Calculated properties

r²SCAN run on In2Ga2BAs5 (Cm), +1% uniaxial strain along [100] finished: ΔE vs. the undeformed cell = 0.912 meV per atom, stress along the uniaxial loading direction (positive for tension) = 1.308 GPa
r²SCAN run on Zn4SeS3 (P-43m, no. 215) (remark: signs depend on the cell's orientation) finished: piezoelectric tensor component e14 = -0.09 C m⁻²